First-principles data

| Compound | Space group | System | Functional | Remark | Result |
|---|---|---|---|---|---|
| Sr7HgZn16O24 | P2/m, monoclinic | - | HSE06 | - | calculated SOC-corrected band gap 2.42 eV; calculated density 6.28 g cm⁻³; energy above the convex hull of competing phases 83 meV atom⁻¹ |
| TaFeNi2 | P4/mmm, tetragonal | - | r2SCAN | - | calculated SOC-corrected band gap 0.00 eV |
| Cs3Cd2PuCl9 | P-3m1 | - | r2SCAN+U | - | calculated SOC-corrected band gap 0.00 eV |
| Cs4PbSn3Cl12 | Im-3m | - | HSE06 | - | calculated SOC-corrected band gap 0.83 eV |
| Ce2Ni3OsSi4 | P-4m2 | - | r2SCAN | - | calculated SOC-corrected band gap 0.00 eV |
| FeIrTe4 | P2_1/c, monoclinic | - | r2SCAN | - | calculated SOC-corrected band gap 0.00 eV |
| AcSnH | Cmcm, orthorhombic | - | HSE06 | - | calculated SOC-corrected band gap 0.00 eV |
| HgAlTe2 | I4/mcm | - | HSE06 | - | calculated SOC-corrected band gap 0.00 eV |
| PdPt3Si4 | Pm, monoclinic | - | r2SCAN | - | calculated SOC-corrected band gap 0.00 eV |
| Rb2Au2PuSe4 | C2/m, monoclinic | - | r2SCAN+rVV10 | - | calculated SOC-corrected band gap 0.00 eV |
| Sr2Pt3AuGa4 | P-4m2, tetragonal | - | r2SCAN | - | calculated SOC-corrected band gap 0.00 eV |
| MgHf2Rh3 | P4/mmm, tetragonal | - | r2SCAN | - | calculated SOC-corrected band gap 0.00 eV |
| BaHfCuAs3 | Cmcm, orthorhombic | - | r2SCAN | - | calculated SOC-corrected band gap 0.00 eV |
| In4GeSb2Po | I-42m | - | HSE06 | - | calculated SOC-corrected band gap 0.00 eV |
| Ta2NbMo3 | P4/mmm, tetragonal | - | r2SCAN | - | calculated SOC-corrected band gap 0.00 eV |
| CuSb | Cmcm, orthorhombic | - | r2SCAN | - | calculated SOC-corrected band gap 0.00 eV |
| NiPdTe2 | P-1, triclinic | - | HSE06 | - | calculated SOC-corrected band gap 0.00 eV |
| ZnGe0.893Si0.107As2 | I-42d, tetragonal | random alloy | HSE06 | - | calculated SOC-corrected band gap 1.06 eV |
| HfSe0.75S2.25 | P21/m | random alloy | HSE06 | - | calculated SOC-corrected band gap 1.77 eV; calculated E_g^dir 1.84 eV; calculated bowing parameter b of the energy gap 0.30 eV |
| LaPt2GaSi | P4/nmm, tetragonal | - | r2SCAN | - | calculated SOC-corrected band gap 0.00 eV |
| BiSbS3 | Pnma, orthorhombic | random alloy | HSE06 | - | calculated SOC-corrected band gap 1.61 eV; calculated bowing parameter b of the energy gap 0.18 eV; optical bowing coefficient including spin–orbit interaction 0.49 eV |
| Rb3U3GeSe8 | R-3m, rhombohedral | - | r2SCAN+rVV10 | - | calculated SOC-corrected band gap 0.00 eV |
| Ni2Rh4Sn2B | I4/mmm | - | r2SCAN | - | calculated SOC-corrected band gap 0.00 eV |
| La6Bi2TeSe3 | C2/m | - | HSE06 | - | calculated SOC-corrected band gap 0.00 eV |
| ZrAsTe | Immm | - | HSE06 | - | calculated SOC-corrected band gap 0.00 eV |
| YPt3P | P4mm, tetragonal | - | HSE06 | - | calculated SOC-corrected band gap 0.00 eV |
| CuSnAs | P3m1, trigonal | - | r2SCAN | - | calculated SOC-corrected band gap 0.00 eV |
| Ca4Au3Zn | Pmm2, orthorhombic | - | r2SCAN | - | calculated SOC-corrected band gap 0.00 eV |
| TiPd3Sn | Cmcm, orthorhombic | - | r2SCAN | - | calculated SOC-corrected band gap 0.00 eV |
| ZrNi15Sb4 | P4/mmm, tetragonal | - | r2SCAN | - | calculated SOC-corrected band gap 0.00 eV |
| Zn0.857Pb0.143Te | F-43m, cubic | random alloy | HSE06 | The cell didn't keep the structure that is given, since its atoms moved up to 1.4 Å from their sites, so its values are those of a distorted form | calculated SOC-corrected band gap 1.59 eV |
| AuSn5Te4 | I4/mmm, tetragonal | - | r2SCAN+rVV10 | - | calculated SOC-corrected band gap 0.00 eV |